DFT results

r2SCAN+U shifted to the HSE06 gap run on CsCe(CO3)2 [C2/c] finished: n(589 nm) at 20° from c = 1.59, refractive index for 589 nm light polarised parallel to the b-axis = 1.65, index of refraction at 589 nm along a principal axis tilted 41° from a = 1.68
HSE06+BSE run on Mg2PN3 [Cmc2_1], (100) plane strained biaxially by +2% finished: E_b^exc of the direct-exciton ground state = 0.585 eV, E_opt (first bright exciton) = 5.166 eV, n(589 nm) with excitonic effects = 2.135
DFT (r2SCAN) run on barium calcium palladium oxide Ba3CaPdO6 [R-3c], (10-11) face, terminated by O over BaCa, from the bulk band edges finished: surface ionisation energy = 3.56 eV
r2SCAN+U+rVV10 shifted to the HSE06 gap run on magnesium nickel chloride MgNi2Cl6 [C2/m] finished: direct absorption onset at α = 1 μm⁻¹ = 4.53 eV, calculated offset of the absorption onset above the band gap = 0.12 eV, direct absorption onset at α = 10 μm⁻¹ = 4.87 eV, α_dir(589 nm) = 0.00 per μm, limiting efficiency of a 0.5-micrometre-thick solar cell based on the direct absorption spectrum = 0.0 %
r2SCAN+U run on Mn2(SO4)(OH)2 [C2/c] finished: bulk elastic modulus = 80 GPa
DFT (r2SCAN) run on Ba-Zn-Al-Sn compound Ba2Zn3Al4Sn [P-4m2] finished: second-order elastic constant C11 = 88.1 GPa, second-order elastic constant C12 = 27.1 GPa, second-order elastic constant C13 = 39.1 GPa, second-order elastic constant C33 = 84.8 GPa, second-order elastic constant C44 = 36.7 GPa, second-order elastic constant C66 = 34.4 GPa
DFT (r2SCAN) run on Zr3WN4 [Pm-3m] finished: volume per atom = 11.5 Å³ per atom
r2SCAN+U run on RbFePaO5 [C2/c] finished: distance between the nearest iron and oxygen atoms = 1.80 Å, distance between the nearest protactinium and oxygen atoms = 2.12 Å, distance between the nearest rubidium and oxygen atoms = 2.69 Å
DFT (r2SCAN) run on copper titanium sulfide Cu4TiS4 [I-42m] finished: mean linear expansion coefficient α at 1000 K = 14.0 10⁻⁶/K
HSE06 + spin-orbit coupling run on Cu2SiSeS2 [Imm2] finished: Seebeck coefficient S_a of the undoped material at 600 K = -483 uV/K, Seebeck coefficient S_a of the undoped material at 900 K = -393 uV/K, undoped b-axis Seebeck coefficient at 600 K = -1126 uV/K, undoped b-axis Seebeck coefficient at 900 K = -730 uV/K, thermoelectric power of the undoped crystal parallel to the c axis at 600 K = 459 uV/K, thermoelectric power of the undoped crystal parallel to the c axis at 900 K = 338 uV/K
DFT (r2SCAN) run on SrSc4Zn5 [P4/mmm] finished: absorption cross section per unit volume of a small sphere in water from 400 to 700 nm = 19 μm²/μm³, absorption cross section per unit volume of a small sphere in water from 700 to 1350 nm = 7.7 μm²/μm³
r2SCAN+U run on HfGeVO6 [P4_2nm] finished: antiferromagnetic-to-paramagnetic transition temperature = 9.5 K, mean-field critical temperature = 14 K, Weiss temperature = -14 K, magnon bandwidth W = 9.0 meV, spin-wave velocity along the fastest direction = 4.6 km/s, lowest magnon velocity = 2.3 km/s